First-principles data

crystal; symmetry; system; theory; remark; result
indium tellurate (In2TeO6); P321; O vacancy defect (VO), 6g site at (0.13, 0.59, 0.27), under growth conditions most favorable to the defect; r²SCAN with HSE06 band edges; further charges may be stable; "formation energy with Fermi level at valence band top (charge +2) -2.54 eV; formation energy with Fermi level at valence band top (charge +1) -0.54 eV; formation energy with Fermi level at valence band top (charge 0) 1.65 eV"
orthorhombic silicon diarsenide; Pbam; C substituting for As (CAs), Wyck. 4h, x/a = 0.05, y/b = 0.89, z/c = 0.5, allowed chemical potentials that minimize the defect's E_f; r²SCAN+rVV10 with HSE06 band edges; -; "formation energy with Fermi level at valence band top (charge +1) 2.82 eV; formation energy with Fermi level at valence band top (charge 0) 2.25 eV; formation energy with Fermi level at valence band top (charge -1) 2.56 eV"